Simulation summary

chromium carbide Cr₂₃C₆ (Fm3̄m)
functional: DFT-r2SCAN
enthalpy of formation: 0.09 eV/atom
lab value: formation enthalpy -87.2 kcal/mol, or -0.13 eV/atom (298 K)

Ga₂Li₂S₆Si (Cc)
functional: r²SCAN+SOC
enthalpy of formation: -1.08 eV/atom

barium aluminum titanium oxide BaAl₂Ti₂O₈ (P3̄)
functional: DFT-r2SCAN
enthalpy of formation: -3.35 eV/atom

intermetallic Ti₆Cu₂RuZn₃ (Cmmm)
functional: DFT-r2SCAN
enthalpy of formation: -0.26 eV/atom